With r2SCAN meta-GGA, we obtain for CaPdCuGe2 (I-4m2) a distance to the convex hull of 13 meV/atom, a crystal binding energy relative to isolated atoms of 4.13 eV per atom, a total DOS at the Fermi energy of 0.43 per eV per atom, an unenhanced Sommerfeld coefficient γ of 5.05 mJ/(mol K²) and a ρ of 6.53 g cm⁻³. Calculations on orthorhombic SmRhBi intermetallic (No. 62) with r2SCAN meta-GGA (remark: 4f levels left out) yield a distance to the convex hull of 18 meV/atom, a total DOS at the Fermi energy of 0.55 per eV per atom, an unenhanced Sommerfeld coefficient γ of 3.93 mJ/(mol K²), a ρ of 11.06 g cm⁻³ and an E$_{form}$ (SOC) of -0.799 eV per atom. Calculations on monoclinic Pd$_{8}$Pt$_{2}$Ge (palladium platinum germanide) (No. 12) with r2SCAN meta-GGA yield a distance to the convex hull of 36 meV/atom, a crystal binding energy relative to isolated atoms of 4.52 eV per atom, a total DOS at the Fermi energy of 1.15 per eV per atom, an unenhanced Sommerfeld coefficient γ of 29.9 mJ/(mol K²), a ρ of 13.34 g cm⁻³ and an E$_{form}$ (SOC) of -0.151 eV per atom. With r2SCAN meta-GGA, we obtain for a-Zr$_{62}$Ti$_{38}$ (remark: a learned potential made the glass; some cells are partly ordered) a lattice vibrational entropy at 300 K of 4.45 k_B per atom and a zero-point vibrational energy (ZPVE) of 27.4 meV/atom. Calculations on trigonal Fe$_{2}$Al intermetallic (No. 164) with r2SCAN meta-GGA yield a distance to the convex hull of 0.0 meV/atom, a crystal binding energy relative to isolated atoms of 4.53 eV per atom, a total DOS at the Fermi energy of 0.37 per eV per atom, an unenhanced Sommerfeld coefficient γ of 2.64 mJ/(mol K²) and a ρ of 6.23 g cm⁻³. Calculations on tetragonal NaFeP (sodium iron phosphide) (No. 129) (under 4.5 GPa) with PBEsol+DMFT yield a coefficient of the T-linear term in the electronic heat capacity of 3.624 mJ/(mol K²). With PBEsol+DMFT, we obtain for monoclinic OsFeP$_{2}$ (osmium iron phosphide) (No. 11) a coefficient of the T-linear term in the electronic heat capacity of 3.436 mJ/(mol K²). With r2SCAN meta-GGA, we obtain for orthorhombic Ca$_{4}$Cu$_{3}$Zn intermetallic (No. 25) a distance to the convex hull of 4 meV/atom, a crystal binding energy relative to isolated atoms of 2.83 eV per atom, a total DOS at the Fermi energy of 0.61 per eV per atom, an unenhanced Sommerfeld coefficient γ of 11.60 mJ/(mol K²) and a ρ of 3.56 g cm⁻³. With r2SCAN, quasi-harmonic to first order, at constant pressure, with the electrons' part, if any, we obtain for tetragonal ordered Ta$_{0.5}$Nb$_{0.5}$Ni$_{3}$ (No. 123) a C$_{P}$ (r²SCAN, T = 300 K) of 95.6 J/(mol K). With PBEsol+DMFT, we obtain for LaNi3PtGa6 (Amm2) a coefficient of the T-linear term in the electronic heat capacity of 13.01 mJ/(mol K²). Calculations on tetragonal CaFe$_{4}$Al$_{8}$ intermetallic (No. 139) with r2SCAN meta-GGA yield a distance to the convex hull of 0.0 meV/atom, a crystal binding energy relative to isolated atoms of 4.11 eV per atom, a total DOS at the Fermi energy of 0.45 per eV per atom, an unenhanced Sommerfeld coefficient γ of 13.9 mJ/(mol K²) and a ρ of 4.13 g cm⁻³. With r2SCAN meta-GGA, we obtain for orthorhombic Sc$_{5}$CAs$_{2}$ (No. 55) a distance to the convex hull of 25 meV/atom, a crystal binding energy relative to isolated atoms of 5.22 eV per atom, a total DOS at the Fermi energy of 0.57 per eV per atom, an unenhanced Sommerfeld coefficient γ of 10.80 mJ/(mol K²) and a ρ of 4.44 g cm⁻³. With r2SCAN meta-GGA, we obtain for orthorhombic Pd$_{3}$Pt$_{3}$Zn$_{2}$ intermetallic (No. 47) a distance to the convex hull of 37 meV/atom, a crystal binding energy relative to isolated atoms of 4.38 eV per atom, a total DOS at the Fermi energy of 1.03 per eV per atom, an unenhanced Sommerfeld coefficient γ of 19.52 mJ/(mol K²), a ρ of 14.67 g cm⁻³ and an E$_{form}$ (SOC) of -0.328 eV per atom. With r2SCAN+rVV10, we obtain for melt-quenched amorphous Ta$_{2}$O$_{5}$-Al$_{2}$O$_{3}$-HfO$_{2}$ (molar ratio 38.4:21.6:40) (remark: a learned potential made the glass) a lattice vibrational entropy at 300 K of 2.25 k_B per atom and a zero-point vibrational energy (ZPVE) of 75.5 meV/atom. Calculations on rhombohedral Ag$_{3}$NiSb$_{3}$S$_{8}$ (No. 166) with r2SCAN meta-GGA yield a distance to the convex hull of 80 meV/atom, a crystal binding energy relative to isolated atoms of 3.19 eV per atom, a total DOS at the Fermi energy of 0.25 per eV per atom, an unenhanced Sommerfeld coefficient γ of 8.8 mJ/(mol K²), a ρ of 5.37 g cm⁻³ and an E$_{form}$ (SOC) of -0.210 eV per atom. Calculations on orthorhombic Au$_{4}$In$_{3}$Ge (gold indium germanide) (No. 25) with r2SCAN meta-GGA yield a distance to the convex hull of 57 meV/atom, a crystal binding energy relative to isolated atoms of 3.25 eV per atom, a total DOS at the Fermi energy of 0.29 per eV per atom, an unenhanced Sommerfeld coefficient γ of 5.44 mJ/(mol K²), a ρ of 12.21 g cm⁻³ and an E$_{form}$ (SOC) of -0.158 eV per atom. With r2SCAN, harmonic, at constant volume, we obtain for monoclinic Cr$_{5}$S$_{8}$ (chromium sulfide) (No. 12) a r2SCAN harmonic phonon heat capacity at 298 K of 286 J/(mol K). With PBEsol+DMFT, we obtain for B20 manganese silicide (MnSi) (-1% biaxial strain parallel to (110)) a coefficient of the T-linear term in the electronic heat capacity of 10.552 mJ/(mol K²). In the lab, unstrained MnSi (P213) shows a Sommerfeld coefficient of 36 mJ/(mol K²). With PBEsol+DMFT, we obtain for orthorhombic TaW$_{2}$MoN$_{4}$ (tantalum tungsten molybdenum nitride) (No. 38) a coefficient of the T-linear term in the electronic heat capacity of 9.752 mJ/(mol K²). With PBEsol+DMFT, we obtain for hexagonal titanium(II) oxide (TiO) (No. 189) (+0.75% biaxial strain parallel to (0001)) a coefficient of the T-linear term in the electronic heat capacity of 0.572 mJ/(mol K²). Calculations on rhombohedral NaMoCl$_{6}$ (sodium molybdenum chloride) (No. 148) (+3% strain along the [0001] axis, no transverse cell relaxation) with PBEsol+DMFT yield a coefficient of the T-linear term in the electronic heat capacity of 54.688 mJ/(mol K²). With r2SCAN meta-GGA, we obtain for hexagonal LaMgTl intermetallic (No. 189) a distance to the convex hull of 0.0 meV/atom, a crystal binding energy relative to isolated atoms of 3.06 eV per atom, a total DOS at the Fermi energy of 0.08 per eV per atom, an unenhanced Sommerfeld coefficient γ of 0.57 mJ/(mol K²), a ρ of 7.10 g cm⁻³ and an E$_{form}$ (SOC) of -0.528 eV per atom. With DFT (PBEsol), we obtain for FeCoAl2 (Fm-3m) (at 5 GPa) a lowest ω$_{opt}$(Γ) (< 0 if imaginary) of 254.2 1/cm, an average linear thermal expansion coefficient at 300 K of 7.790 ppm/K, an average Grüneisen parameter at 300 K of 1.557, a constant-pressure heat capacity at 300 K of 87.28 J/(mol K) and a S at 298.15 K of 82.24 J/(mol K). With r2SCAN meta-GGA, we obtain for orthorhombic VIr$_{5}$ intermetallic (No. 65) a distance to the convex hull of 15 meV/atom, a crystal binding energy relative to isolated atoms of 7.07 eV per atom, a total DOS at the Fermi energy of 0.57 per eV per atom, an unenhanced Sommerfeld coefficient γ of 8.10 mJ/(mol K²), a ρ of 20.07 g cm⁻³ and an E$_{form}$ (SOC) of -0.355 eV per atom.